Calculations on tetragonal Co₆Ni₈CuGa in I4/mmm with PBEsol yield a phonon-limited resistivity at 300 K along the best direction of 3.82 μΩ cm, a mean spin polarisation of a current that phonons alone scatter of 93 %, a size of the mean spin polarisation of a current that phonons alone scatter of 93 % and a largest spin polarisation along any direction of a current that phonons alone scatter of 93 %.
Calculations on hexagonal Ti₅Si₃C in P6₃/mcm with r2SCAN yield a phonon-limited resistivity at 300 K along the best direction of 37.48 μΩ cm, a ratio of the highest to the lowest resistivity by direction of 2.30, a phonon-limited resistivity at 77 K by Ziman's formula in r2SCAN of 8.03 μΩ cm, a rise of the phonon-limited resistivity with temperature at 300 K in r2SCAN of 0.390 % per K, a Drude lifetime of the electrons at 300 K in r2SCAN of 8.1 fs and a plasma energy in r2SCAN of 3.17 eV.
Calculations on rhombohedral Sc₃ZrO in R3m (spin-orbit: if heavy) with r2SCAN yield a phonon-limited resistivity at 300 K along the best direction of 100.77 μΩ cm, a ratio of the highest to the lowest resistivity by direction of 2.94, a phonon-limited resistivity at 77 K by Ziman's formula in r2SCAN, with any correction for spin-orbit coupling of 17.83 μΩ cm, a rise of the phonon-limited resistivity with temperature at 300 K in r2SCAN, with any correction for spin-orbit coupling of 0.373 % per K, a Drude lifetime of the electrons at 300 K in r2SCAN, with any correction for spin-orbit coupling of 7.9 fs and a plasma energy in r2SCAN, with any correction for spin-orbit coupling of 2.18 eV.
With r2SCAN, we obtain for rhombohedral As₃Se₂ in R3̄m a phonon-limited resistivity at 300 K along the best direction of 57.32 μΩ cm.
Calculations on β-divanadium nitride in P3̄1m with PBEsol yield a phonon-limited resistivity at 300 K along the best direction of 23.91 μΩ cm, a ratio of the highest to the lowest resistivity by direction of 1.42, a phonon-limited resistivity at 77 K by Ziman's formula of 2.51 μΩ cm, a rise of the phonon-limited resistivity with temperature at 300 K of 0.413 % per K, a Drude lifetime of the electrons at 300 K of 12.7 fs and a plasma energy in PBEsol of 3.59 eV.
With r2SCAN, we obtain for trigonal CaMgZn₄Al₄Ge₄ in P3m1 a phonon-limited resistivity at 300 K along the best direction of 14.56 μΩ cm.